DFT results

DFT-PBE gives SnGe4SiN8 (C2/m) a volume of the unit cell of 294.2 Å³, a number of formula units Z of 2 and a volume per atom of 10.51 Å³.

PET-OMAD-S (machine-learned potential) gives ordered Ga0.5Al0.5N (F-43m) a volume of the unit cell of 699.9 Å³ and a number of atoms in the cell of 64.

PET-OMat-S (machine-learned potential) gives UCu4Al8 (I4/mmm) a volume of the unit cell (Z = 2) of 397.4 Å³.

rev-vdW-DF2 predicts that NbSi7C4Ge4 (P3m1) has a volume of the unit cell of 238.5 Å³ and a number of atoms in the cell of 16.